Simulation summary

LaMnSb2 (P4/nmm, no. 129) by r2SCAN+rVV10 (remark: the magnetic order is undecided) → net magnetic moment 0.00 μB/formula unit
Ag3O (P-31m, no. 162) by optB86b-vdW → total magnetic moment 0.00 μB/formula unit
Tl2HgSnTe4 (I-42m, no. 121) by HSE06 → magnetic moment 0.00 μB/formula unit
YSb3F12 (R3m, no. 160) by r2SCAN+D3 → magnetic moment 0.00 μB/formula unit
YMoO4 (C2/c, no. 15) by r2SCAN+U → net magnetic moment per f.u. 0.00 μ_B
Ba4Co2Fe2O11 (R-3m) by r²SCAN → magnetic moment 0.00 μB/formula unit
Cu2SiO4 (I4_1/amd, no. 141) by r2SCAN+U → magnetic moment 0.00 μB/formula unit
Pt6GeSi (I-42m, no. 121) by r²SCAN → magnetic moment 0.00 μB/formula unit
SrLa2Fe6Si6 (I4/mmm, no. 139) by r²SCAN → total spin moment 0.00 μB per formula unit
KLiPu2Te4 (Cmcm, no. 63) by r2SCAN+rVV10 → magnetic moment per formula unit 0.00 μB
K3AgS2 (Ibam) by r2SCAN+rVV10 → total spin moment per formula unit 0.00 μB
Na2CrV2O8 (Pba2, no. 32) by PBE+U (remark: another spin order may be lower) → magnetic moment per formula unit 2.00 μB
CrVSe2Cl2 (Pmm2, no. 25) by r2SCAN+rVV10 (remark: the magnetic order is undecided) → total magnetic moment 5.00 μB/formula unit
NaAlGeSe4 (I-4, no. 82) by r2SCAN+rVV10 → magnetic moment per formula unit 0.00 μB
LaTiO3F (Cmc2_1, no. 36) by r²SCAN → net moment per formula unit 0.00 μB
Sr8P5F (P1, no. 1) by r2SCAN+rVV10 → net moment 0.00 μB/formula unit
As2O3 (Fdd2) by r2SCAN+rVV10 → magnetic moment 0.00 μB/formula unit
RuPt2O6 (P-31m, no. 162) by LDA (remark: another spin order may be lower) → net moment 1.74 μB/formula unit
Mn4PdNi5 (Pmmm, no. 47) by BEEF-vdW (remark: another spin order may be lower) → total spin moment per formula unit 18.12 μB
CaEuN2 (C2/m, no. 12) by r²SCAN → net magnetic moment 0.00 μB per formula unit
AlV3O9 (C2/c, no. 15) by r2SCAN+U → net magnetic moment 0.00 μB/formula unit
KZn2Sb2 (P-3m1, no. 164) by r²SCAN → net magnetic moment 0.00 μB per formula unit
cooperite (PtS) by r²SCAN → net moment per formula unit 0.00 μB
Na3Sn5 (I4/mmm, no. 139) by r²SCAN → net magnetic moment per f.u. 0.00 μ_B